DFT results

InGa2AlO6 (Pna21), (120) surface; G0W0 from r2SCAN, with the vacuum from r2SCAN (remark: a learned potential puts a cut that couldn't be used 0.32 J/m² lower); E_vac − E_VBM (G0W0, lowest-energy surface) 9.24 eV; electron affinity χ of the lowest-energy surface from G_0W_0 4.26 eV
orthorhombic ZnGeN2 (Pna21), (010) surface; band alignment in G0W0 (on r2SCAN's bands); E_vac − E_VBM (G0W0, lowest-energy surface) 7.39 eV
anhydrite (CaSO4), (100)-oriented surface; band alignment in G0W0 (on r2SCAN's bands); E_vac − E_VBM (G0W0, lowest-energy surface) 10.06 eV; electron affinity χ of the lowest-energy surface from G_0W_0 0.26 eV